Simulation summary

Zr4PtB6 (Cmmm) | r2SCAN | unit cell volume 258.7 Å³ | number of atoms in the cell 22 | volume per atom 11.76 Å³
Nd2Co3Ga9 (Cmcm) | r2SCAN | unit cell volume (56 atoms) 897.1 Å³
Ca7TiN6 (Ibam) | r2SCAN | cell volume (Z = 4) 916.2 Å³
Ba2PtZnN (P4/mmm) | PBEsol | cell volume V (Z = 1) 124.6 Å³
K2ZnSb2Te5 (Pnma) | HSEsol | volume of the unit cell (40 atoms) 1353 Å³ | volume per atom 33.82 Å³
MgTa (P4/nmm) | r2SCAN | unit cell volume (80 atoms) 1636 Å³
zinc-blende hafnium carbide | LDA | cell volume V 122.1 Å³ | number of formula units Z 4
Cs4FeTe2I2 (Immm) | r²SCAN+rVV10 | volume of the conventional unit cell 1624 Å³ | number of formula units Z 4
α-quartz-type FePO4 (P3121) | PBEsol (remark: not the ground state) | volume of the unit cell (18 atoms) 255.4 Å³
Ag2CdSiSe4 (I-42m) | r2SCAN | conventional cell volume (Z = 2) 411.5 Å³
RbCa2Mo2ReO12 (P2/c) | r2SCAN | volume of the conventional unit cell (Z = 4) 1046 Å³
TaPt3S6Te2 (P-6m2) | PBE+D3(BJ) | cell volume 231.7 Å³ | number of atoms in the cell 12
Bi4As3Se (Pm) | r²SCAN+rVV10 | unit cell volume (8 atoms) 221.4 Å³
ordered CuCNSe0.25S0.75 (R3m) | PET-OMat-S (machine-learned potential) | volume of the conventional unit cell (hexagonal axes) 870.8 Å³ | number of atoms in the cell 48
TiVMo2N2 (Imm2) | vdW-DF3-opt2 | volume of the unit cell (12 atoms) 136.7 Å³
potassium hexachloroniobate(IV) (P4/mnc) | r2SCAN | cell volume 496.4 Å³ | number of atoms in the cell 18